YZn12 (I4/mmm) | r²SCAN | TCR at 300 K: 0.35 % per K | volume resistivity at 77 K: 1.9 μΩ cm | 300 K resistivity of a 8 nm line along the most conductive of the three axes: 15 μΩ cm | current-weighted average electron MFP ⟨ℓ⟩ at 300 K: 17 nm | Drude lifetime τD at T = 300 K: 14 fs | electronic thermal conductivity from the Wiedemann–Franz law at 300 K: 73 W/(m K)